Computed values

compound & space group & case & theory & remark & result \\
\hline
AgBa$_2$O$_6$Ta & Fm$\bar{3}$m, #225 & - & HSE06 & - & theoretical least direct gap 1.77 eV; theoretical band gap with spin-orbit coupling 1.66 eV \\
AuCu$_2$Ti & Pmmn, #59 & (201) surface & r2SCAN & - & work function 4.46 eV \\
CrO$_8$VY$_2$ & F222, #22 & - & r2SCAN+U & - & elastic constant (C44) 89.5 GPa; elastic constant (C55) 52.1 GPa; elastic constant (C66) 48.9 GPa \\
hashemite (BaCrO$_4$) & - & - & MS2 & from a calculation that gave no moduli & elastic constant C11 88.2 GPa; elastic constant C12 44.2 GPa; elastic constant C13 39.0 GPa; elastic constant C33 102 GPa; elastic constant C44 -0.9 GPa; elastic constant C66 15.3 GPa \\
LaOS$_2$Sc & P4/nmm, #129 & - & MACE-MPA-0 (machine-learned potential) & - & lowest optical phonon at the zone centre (negative if imaginary) 51.75 cm⁻¹ \\
CuPbS$_3$Y & Pnma, #62 & - & r2SCAN & - & electrons per atom (filled shells, S 3p) 4.8; band centre from the valence band top (filled shells, S 3p) -2.90 eV \\
BSe$_2$ & P2$_1$/c, #14 & - & r2SCAN + spin-orbit coupling & - & valence spin splitting 0.00 meV; valence spin splitting coefficient α 0.00 eV Å; conduction spin splitting 0.00 meV; conduction spin splitting coefficient α 0.00 eV Å \\
Li$_9$NSe$_3$ & Pm$\bar{3}$m, #221 & - & MACE-MPA-0+D3(BJ) (machine-learned potential) & - & shear modulus (Hill average) 41.95 GPa; Young's modulus (Hill average) 100.2 GPa; elastic constant C11 100.3 GPa; elastic constant C12 31.62 GPa; elastic constant C44 47.97 GPa; Poisson's ratio (Hill average) 0.194 \\
Pd$_7$Sn$_2$Zr & I4/mmm, #139 & - & r2SCAN & - & permittivity at 633 nm (ε1) -1.8; permittivity at 633 nm (ε2) 35 \\
YCu3S3 & P-31m & - & r2SCAN & - & bulk modulus 87 GPa \\
Cr$_3$RhV$_4$ & P4/mmm, #123 & - & r2SCAN & - & plasma frequency 3.83 eV; rms Fermi velocity 4.20 ×10⁵ m/s; resistivity times mean free path 16.2 ×10⁻¹⁶ Ω m²; lowest plasma frequency 3.79 eV; highest plasma frequency 3.90 eV; resistivity times mean free path along best axis 15.3 ×10⁻¹⁶ Ω m² \\
Zr3AlC2 MAX phase & P63/mmc & at 600 K & r2SCAN & metallic, and in good metals electrons carry most of the heat; by r2SCAN, their part is 23 W/(m K) at 300 K; the lattice part leaves out scattering by electrons, so may be too high & lattice thermal conductivity (a) 4.9 W/(m K); lattice thermal conductivity (b) 4.9 W/(m K); lattice thermal conductivity (c) 2.6 W/(m K) \\